Simulation summary

DFT-r2SCAN run on orthorhombic Pb₃Hf₂O₁₀ in Pca2₁ finished: unit cell volume = 784.2 Å³, number of formula units Z = 4
CHGNet 0.3.0 (machine-learned potential) run on cubic SnSi₃Ge₄ in P-43m finished: unit-cell volume (8 atoms) = 190.4 Å³